Compound	Symmetry	Case	Method	Remark	Result	measured
Ta₂W₃Ti₂	R-3m, rhombohedral	same cell size and shape as Ta₂W₃Mo₂	r2SCAN	-	B_0 225 GPa	-
antifluorite beryllium carbide	-	-	r2SCAN	-	shear modulus (isotropic average) 243 GPa; E (polycrystalline average) 523 GPa; effective isotropic Poisson ratio 0.0784; second-order elastic constant C11 606 GPa; second-order elastic constant C12 7.5 GPa; second-order elastic constant C13 7.5 GPa	Young's modulus 344 GPa (ceramic, 298 K, hot pressed, 92% dense, 90-96% pure, flexure), Poisson's ratio 0.1 (ceramic, 298 K, hot pressed, 92% dense, 90-96% pure)
HfSiTe (hafnium silicon telluride)	P4/nmm, tetragonal	-	HSE06 + SOC	-	σ/τ at zero doping and T = 300 K 280 ×10¹⁸ per Ω m s; σ/τ at zero doping and T = 600 K 280 ×10¹⁸ per Ω m s; σ/τ at zero doping and T = 900 K 270 ×10¹⁸ per Ω m s	-
rhombohedral KDyS₂(0001)/cubic GaAs(111)A, lattice match 3	-	-	r2SCAN+rVV10	-	ideal work of separation 0.335 J/m²; shortest interfacial contact distance 3.30 Å; interface dipole potential -1.68 eV	-
Mg(NO₃)₂ (magnesium nitrate)	Pa-3, cubic	-	PBEsol	-	net magnetization 0.00 μB per atom	-
Hf₃ZrN	Cm, monoclinic	-	r2SCAN	-	Hf 5d orbital occupancy per atom 2.8; barycentre of the filled part of the Hf 5d band referenced to the Fermi energy -1.84 eV; Zr 4d orbital occupancy per atom 3.0; barycentre of the filled part of the Zr 4d band referenced to the Fermi energy -1.36 eV; N 2p orbital occupancy per atom 4.1; barycentre of the filled part of the N 2p band referenced to the Fermi energy -5.13 eV	-
HfZr₃Pt₄Ga₂Bi₂	C2, monoclinic	-	r2SCAN	-	mean atomic volume 21.3 A^3/atom	-
Co2NiPd6	Fmmm	-	r2SCAN	metallic, and in good metals electrons carry most of the heat	ratio of bulk to shear moduli (K/G) 2.57; longitudinal acoustic velocity 4.91 km/s; speed of sound (transverse waves) 2.49 km/s; mean sound speed 2.79 km/s; θ_D 346 K; minimum lattice thermal conductivity 0.96 W m⁻¹ K⁻¹	-
Y₃Ru₂Ga	P4/mmm, tetragonal	-	r2SCAN	-	intrinsic resistivity at 300 K 12.4 μΩ cm	-
β-dysprosium dihydride	-	-	r2SCAN	-	dip position in the reflection spectrum 680 nm; reflectance at the dip 1 %	-
C6H13N15O5	P-1	-	r2SCAN+rVV10	-	E above hull 306 meV/atom; cohesive energy per atom 4.37 eV/atom; volumetric mass density 1.82 g cm⁻³	-
LaRhGeSi	P2₁/m, monoclinic	-	r2SCAN	-	plasma frequency 2.70 eV; RMS Fermi velocity 3.26 ×10⁵ m/s; bulk resistivity × electron mean free path 25.2 ×10⁻¹⁶ Ω m²; ω_p,min 2.63 eV; largest principal plasma frequency 2.77 eV; ρ_0λ along the best axis 23.8 ×10⁻¹⁶ Ω m²	-